{"formula": "AlTaO4/InGaSb2 gate stack", "xc": "r²SCAN with hybrid band edges", "remark": "a learned potential made the glass; this method failed its lab check", "CBO (insulator relative to the semiconductor) [eV]": 2.535, "VBO (hole barrier) [eV]": 3.706}
{"formula": "Mn2CoSn", "sg": "Imm2, orthorhombic", "xc": "r²SCAN + spin-orbit coupling", "orbital contribution to the Co magnetic moment with spins oriented along the a axis [μ_B]": 0.070, "Co orbital magnetic moment (spin quantization axis along b) [μ_B]": 0.063}
{"formula": "lutetium oxycarbonate (Lu2O2(CO3))", "sg": "Fmm2, orthorhombic", "xc": "r2SCAN meta-GGA", "volume [Å^3/atom]": 11.6}
{"formula": "Pb5SnS5Te", "sg": "P3m1, trigonal", "case": "under biaxial strain of -3% in the (11-20) plane", "xc": "r²SCAN+rVV10", "electronic DOS in a window of about ±0.4 eV centered on the Fermi energy [states/eV per atom]": 0.056}
{"formula": "Sr2HgP2", "sg": "Cmc21", "case": "neutral Sr vacancy (5-fold site), 30-atom cell", "xc": "r2SCAN meta-GGA", "remark": "doubtful: the result may have an error that comes from the set-up or the analysis", "average outward breathing displacement of the defect's nearest neighbours [angstrom]": 0.098}
{"formula": "Ba2Cu2BiSbF2", "sg": "P4mm, tetragonal", "xc": "OFR2", "electronic DOS in a window of about ±0.2 eV centered on the Fermi energy [states/eV per atom]": 0.370}
{"formula": "ErMoO4Cl", "sg": "C2/m, monoclinic", "case": "Vac_{Er}", "xc": "r²SCAN with HSE06 band edges", "remark": "further charges may be stable", "number of unpaired spins in the +1 charge state (4f electrons not counted)": 0.00, "number of unpaired spins in the -1 charge state (4f electrons not counted)": 0.00, "number of unpaired spins in the -2 charge state (4f electrons not counted)": 1, "number of unpaired spins in the -3 charge state (4f electrons not counted)": 0.00}
{"formula": "IrPt4Ni3", "sg": "I4/mmm, tetragonal", "xc": "r²SCAN+rVV10", "formation enthalpy [eV/atom]": -0.05}
{"formula": "TaIrRhIn", "sg": "I-4m2, tetragonal", "xc": "DFT-LDA", "calculated band-gap energy [eV]": 0.00}
{"formula": "KFeZrS3", "sg": "Cmcm, orthorhombic", "xc": "r2SCAN meta-GGA", "saturation magnetisation μ_0M_s [T]": 0.27, "P(EF) [%]": -100}
{"formula": "BaAg2ZnSi", "sg": "Imm2", "xc": "optB86b-vdW", "electronic DOS in a window of about ±0.4 eV centered on the Fermi energy [states/eV per atom]": 0.361}
{"formula": "ordered Cs0.5Na0.5Sn0.25Si2.75As2.5P0.5", "sg": "Pm, monoclinic", "xc": "HSE06 hybrid DFT", "calculated band-gap energy [eV]": 1.99}
{"formula": "Ni2RuIr2", "sg": "Immm, orthorhombic", "xc": "r2SCAN meta-GGA", "electric field gradient Vzz at Ni [×10²¹ V/m²]": 2.10, "ηQ(Ni)": 0.33, "absolute value of eQV_zz/h at the nickel nucleus [MHz]": 8.24, "frequency of the uppermost Ni NQR line [MHz]": 4.20, "electric field gradient Vzz at Ru [×10²¹ V/m²]": 2.49}
{"formula": "CsCeCdSe3", "sg": "Cmcm, orthorhombic", "xc": "revPBE+D3", "Ce spin moment [μ_B]": 0.99}
{"formula": "RbC2N7O6", "sg": "P-1, triclinic", "xc": "r2SCAN meta-GGA", "Rb 4p orbital occupancy per atom": 6.0, "normalized first moment of the occupied Rb 4p projected density of states about the VBM [eV]": -8.24, "C 2p orbital occupancy per atom": 2.1, "normalized first moment of the occupied C 2p projected density of states about the VBM [eV]": -5.35, "N 2p orbital occupancy per atom": 2.7, "normalized first moment of the occupied N 2p projected density of states about the VBM [eV]": -4.35}
{"formula": "Pr2TiO5", "sg": "Pnma", "xc": "r2SCAN meta-GGA", "remark": "4f levels left out", "energy above the convex hull [meV atom⁻¹]": 0.0, "theoretical density [g cm⁻³]": 5.60}
{"formula": "CuAgC8N6", "sg": "Cm, monoclinic", "xc": "r²SCAN+D3(BJ)", "formation enthalpy [eV/atom]": 0.40}
{"formula": "C16H28Cl2N4NiO8", "sg": "P-1, triclinic", "xc": "r²SCAN+rVV10", "energy above the convex hull [meV atom⁻¹]": 457, "E_coh per atom [eV/atom]": 4.20, "theoretical density [g cm⁻³]": 1.69}
{"formula": "Fe6Zn2C", "sg": "P4/mmm, tetragonal", "xc": "r2SCAN meta-GGA", "ρ × λ (worst axis) [×10⁻¹⁶ Ω m²]": 20.8, "charge-current spin polarization Pj [%]": 55}
{"formula": "Ba2CuPaO6", "sg": "Fm-3m, cubic", "xc": "r2SCAN meta-GGA", "theoretical density [g cm⁻³]": 7.59, "energy above the convex hull of competing phases [meV atom⁻¹]": 25, "E_coh per atom [eV/atom]": 5.92}
{"formula": "MgZn4Te5", "sg": "P3m1", "xc": "HSE06 hybrid DFT", "calculated direct band gap [eV]": 2.29, "calculated energy gap including spin-orbit interaction [eV]": 1.98, "calculated min. direct gap (incl. SOC) [eV]": 1.98}
{"formula": "Th6IrCl15", "sg": "Im-3m, cubic", "case": "193Ir Mössbauer spectrum", "xc": "r²SCAN+rVV10", "chemical isomer shift of Ir relative to iridium metal [mm/s]": 4.07, "Ir quadrupole splitting [mm/s]": 0.00}
{"formula": "BaAg2SnSe3S", "sg": "P1, triclinic", "case": "n-type carriers", "xc": "HSE06 + spin-orbit coupling", "maximum PF/τ at 300 K with a Seebeck coefficient of at least 100 μV/K in magnitude [×10¹⁰ W/(m K² s)]": 2.2, "maximum PF/τ at 600 K with a Seebeck coefficient of at least 100 μV/K in magnitude [×10¹⁰ W/(m K² s)]": 6.2, "maximum PF/τ at 900 K with a Seebeck coefficient of at least 100 μV/K in magnitude [×10¹⁰ W/(m K² s)]": 16}
{"formula": "Sr2MnReO6", "sg": "P2_1/c, monoclinic", "xc": "r²SCAN+U", "elastic constant C44 [GPa]": 72.8, "elastic constant C55 [GPa]": 60.0, "elastic constant C66 [GPa]": 51.9, "elastic constant C15 [GPa]": -5.7}
{"formula": "eta-Ta2N3", "sg": "Pnma", "xc": "HSE06 + spin-orbit coupling", "Sa (undoped, 300 K) [μV K⁻¹]": 4, "Sa (undoped, 600 K) [μV K⁻¹]": 7, "Sa (undoped, 900 K) [μV K⁻¹]": 8, "intrinsic Seebeck coefficient along the b axis at 300 K [μV K⁻¹]": 6, "intrinsic Seebeck coefficient along the b axis at 600 K [μV K⁻¹]": 10, "intrinsic Seebeck coefficient along the b axis at 900 K [μV K⁻¹]": 15}
{"formula": "GaNb4Te6Se2", "sg": "Imm2", "xc": "r²SCAN+rVV10", "300 K effective density of valence-band states NV [per cm³]": 7.4e+19, "separation of the two highest valence bands in the VBM spin channel [eV]": 0.22, "absolute VBM↑–VBM↓ separation [eV]": 0.19}
{"formula": "Ba2Rh4Ge5", "sg": "Cmcm", "xc": "r2SCAN meta-GGA", "mean Bader charge on barium atoms [e]": 1.25, "mean Bader charge on rhodium atoms [e]": -0.67, "mean Bader charge on germanium atoms [e]": 0.04}
{"formula": "non-crystalline 63.6HfO2–22.7ZrO2–10.8La2O3–2.8Y2O3 (mol%)", "xc": "r²SCAN+rVV10", "remark": "a learned potential made the glass", "harmonic specific heat at 100 K [J g⁻¹ K⁻¹]": 0.136, "harmonic specific heat at 150 K [J g⁻¹ K⁻¹]": 0.201, "harmonic specific heat at 200 K [J g⁻¹ K⁻¹]": 0.250, "harmonic specific heat at 250 K [J g⁻¹ K⁻¹]": 0.286, "harmonic specific heat at 300 K [J g⁻¹ K⁻¹]": 0.312, "harmonic specific heat at 400 K [J g⁻¹ K⁻¹]": 0.344}
{"formula": "silicon (Si)", "case": "S_{Si}-Ni_{i} pair", "xc": "r2SCAN meta-GGA", "(+1/+2) double donor level above the valence band [eV]": 0.17, "(0/+1) donor level above the valence band [eV]": 0.32}
{"formula": "magnesium dimolybdate (MgMo2O7)", "sg": "P2_1/c, monoclinic", "case": "(001) slab, terminated by O over O and MgO2, from the bulk band edges", "xc": "r2SCAN meta-GGA", "CBM depth below vacuum [eV]": 3.76}
{"formula": "CrAmO3", "sg": "Pnma", "xc": "r²SCAN+U", "energy above the convex hull [meV atom⁻¹]": 0.0, "theoretical density [g cm⁻³]": 9.97, "formation energy with SOC [eV/atom]": -2.925}
{"formula": "Pt4Zn3In", "sg": "I4/mmm, tetragonal", "xc": "r2SCAN meta-GGA", "formation enthalpy [eV/atom]": -0.59}